First-principles data

Calculations on Ga2Al5P4As3 in R3m (on the lattice of In2Al5P4As3) with HSE yield a calculated electronic band gap of 2.0 eV.